Simulation summary

At the DFT (r2SCAN) level, alpha-ThSi2-type ytterbium disilicide shows an Yb 5d PDOS at EF (states/eV/Yb atom) of 0.31, an Yb 4f PDOS at EF (states/eV/Yb atom) of 0.36 and a Si 3p PDOS at EF (states/eV/Si atom) of 0.13.

According to DFT (r2SCAN), NaLiBaSn in F-43m has a Ba 5d PDOS at EF (states/eV/Ba atom) of 0.17, a Sn 5s PDOS at EF (states/eV/Sn atom) of 0.00 and a Sn 5p PDOS at EF (states/eV/Sn atom) of 0.094.

According to DFT (r2SCAN), monoclinic Hf2RhAu6 in C2/m has a Hf 5d PDOS at EF (states/eV/Hf atom) of 0.57, a Rh 4d PDOS at EF (states/eV/Rh atom) of 0.36 and an Au 5d PDOS at EF (states/eV/Au atom) of 0.077.

At the DFT (r2SCAN) level, hexagonal SnNbS2 in P-6m2 shows a Sn 5s PDOS at EF (states/eV/Sn atom) of 0.065, a Sn 5p PDOS at EF (states/eV/Sn atom) of 0.29, a Nb 4d PDOS at EF (states/eV/Nb atom) of 0.44 and a S 3p PDOS at EF (states/eV/S atom) of 0.081.

At the DFT (r2SCAN) level, orthorhombic Sr2Rh5Sn4 in Fmmm shows a Sr 4d PDOS at EF (states/eV/Sr atom) of 0.26, a Rh 4d PDOS at EF (states/eV/Rh atom) of 0.48, a Sn 5s PDOS at EF (states/eV/Sn atom) of 0.051 and a Sn 5p PDOS at EF (states/eV/Sn atom) of 0.37.

According to DFT (r2SCAN), Li4Ag4Au in I4/mmm has an Ag 4d PDOS at EF (states/eV/Ag atom) of 0.024 and an Au 5d PDOS at EF (states/eV/Au atom) of 0.042.

At the DFT (r2SCAN) level, tetragonal YSc2Ir3 in P4/mmm shows an Y 4d PDOS at EF (states/eV/Y atom) of 0.19, a Sc 3d PDOS at EF (states/eV/Sc atom) of 0.12 and an Ir 5d PDOS at EF (states/eV/Ir atom) of 0.30.

At the DFT (r2SCAN) level, tetragonal Ca2Ni4ZnSb3 in P-4m2 shows a Ca 3d PDOS at EF (states/eV/Ca atom) of 0.38, a Ni 3d PDOS at EF (states/eV/Ni atom) of 0.57, a Zn 3d PDOS at EF (states/eV/Zn atom) of 0.007, a Sb 5s PDOS at EF (states/eV/Sb atom) of 0.025 and a Sb 5p PDOS at EF (states/eV/Sb atom) of 0.37.